Computed values

HSE06+D3 run on H4GeNCl3 [R3], at 1 GPa finished: change in volume = -7.708 %
r2SCAN meta-GGA run on rhombohedral FeNiF6 [R-3], at 4 GPa finished: change in volume = -8.256 %